First-principles data

r2SCAN+rVV10 run on CuInSiTe4 [I-4] finished: bulk modulus = 38 GPa
DFT (r2SCAN) run on MnAuBi4 [P21/c] finished: bulk modulus = 57 GPa
r2SCAN+rVV10 run on AuBrF6 [P21] finished: bulk modulus = 17 GPa
r2SCAN+rVV10 run on Na2ScIn3Te6 [P-3m1] finished: bulk modulus = 39 GPa
vdW-DF run on Ba2SrMgO [P4/mmm] finished: bulk modulus = 33 GPa
DFT (r2SCAN) run on Sc4SeS3 [Pm-3m] finished: bulk modulus = 101 GPa
DFT-PBEsol run on CrAg3Te4 [P-43m] finished: bulk modulus = 19 GPa
DFT (r2SCAN) run on LaIrO [Cmcm] finished: bulk modulus = 96 GPa
DFT (r2SCAN) run on Ca2Pd3AgAl4 [P-4m2] finished: bulk modulus = 89 GPa
DFT (r2SCAN) run on Zr2NbAl2 [P4/mbm] finished: bulk modulus = 116 GPa
hybrid DFT (HSE06) run on LiVPtCd [F-43m] finished: bulk modulus = 138 GPa
DFT (r2SCAN) run on Ti3Ni4P4 [Pm] finished: bulk modulus = 177 GPa